{"compound": "TiCuAl3", "space_group": "P3m1", "method": "HSE06", "volume of the conventional unit cell [Å³]": 82.60, "number of formula units Z": 1}
{"compound": "BaZnO", "space_group": "I4/mmm, tetragonal", "method": "r²SCAN", "unit cell volume [Å³]": 274.4, "number of atoms in the cell": 12}
{"compound": "CoAgAlAs", "space_group": "Pm", "method": "PET-OMat-S (machine-learned potential)", "volume of the conventional unit cell [Å³]": 125.3, "number of atoms in the cell": 8}
{"compound": "Al3As2P", "space_group": "P3m1", "method": "LDA", "conventional cell volume (Z = 1) [Å³]": 129.5, "volume per atom [Å³]": 21.59}